HSE06 predicts that Zr2TiGeO8 in Cmmm has a cell volume of 270.4 Å³, a number of atoms in the cell of 24 and a volume per atom of 11.27 Å³.
r²SCAN+U+rVV10 predicts that K3NaCr2Cl9 in P-3m1 has a unit-cell volume of 366.8 Å³ and a number of formula units Z of 1.